Cs2NiPdCoS4 (C2/m, No. 12) by DFT (r2SCAN) → maximum zone-centre vibrational frequency of the computational cell 370.6 cm^-1, largest local spin magnetic moment μ_spin 1.077 μ_B, excess enthalpy over a mechanical mixture of Fmmm Cs2Pd2CoS4 and Fmmm Cs2Ni2CoS4 -0.481 meV per atom